Ge₁₂Pd₃Zr₂₅ (#193), Nᵢ / r2SCAN / binding energy of an extra nitrogen atom to the host lattice: 4.22 eV / V(host + one N atom) − V(host): -3.7 Å^3 / change in total magnetization of the cell upon insertion of one N atom: 0.00 Bohr magnetons
Cu₃SbTe₄ (#121), Nᵢ / r2SCAN+rVV10 / binding energy of an extra nitrogen atom to the host lattice: -2.40 eV / V(host + one N atom) − V(host): 5.5 Å^3 / change in total magnetization of the cell upon insertion of one N atom: 0.00 Bohr magnetons